First-principles data

Calculations on Mg₂Cr(PO₄)₂ [P1̄, no. 2] with r²SCAN+U yield a crystallographic density Dx of 3.29 g/cm^3 and an energy relative to the most stable decomposition products of 9 meV/atom. Calculations on BiAsPoSe2 [P21/c] with r²SCAN+rVV10 yield a crystallographic density Dx of 7.24 g/cm^3, an energy relative to the most stable decomposition products of 83 meV/atom and a cohesive energy of the solid of 2.86 eV/atom. With r²SCAN+rVV10, we obtain for Co₂O₂(SO₄)·3H₂O [C2/c, no. 15] a crystallographic density Dx of 3.38 g/cm^3 and a cohesive energy of the solid of 4.13 eV/atom. With r2SCAN, we obtain for YNpCN [P4/nmm, no. 129] a crystallographic density Dx of 9.43 g/cm^3, a cohesive energy of the solid of 6.28 eV/atom and a DOS at EF of 0.32 per eV per atom.